{"compound": "N4 V1", "space_group": "#2", "method": "MS1", "remark": "not the ground state", "total spin moment per formula unit [μB]": 2.25}
{"compound": "Ge1 Hf2 Pt2 Sn1", "space_group": "#160", "method": "r²SCAN+rVV10", "total spin moment per formula unit [μB]": 0.00}
{"compound": "Mn1 O3 Zn1", "space_group": "#62", "method": "DFT-PBE", "total spin moment per formula unit [μB]": 0.00}
{"compound": "Bi2GeTe4", "space_group": "R-3m", "method": "optB86b-vdW", "total spin moment per formula unit [μB]": 0.00}
{"compound": "InCrGaF6", "space_group": "C2", "method": "HISS", "total spin moment per formula unit [μB]": 4.00}
{"compound": "B4 Fe5 Ni3", "space_group": "#38", "method": "DFT (r2SCAN)", "remark": "another spin order may be lower", "total spin moment per formula unit [μB]": 11.64}
{"compound": "Cd1 Mg2 S5 Zn2", "space_group": "#1", "method": "DFT (r2SCAN)", "total spin moment per formula unit [μB]": 0.00}
{"compound": "B2 Ir1 Ti2", "space_group": "#58", "method": "DFT (r2SCAN)", "total spin moment per formula unit [μB]": 0.00}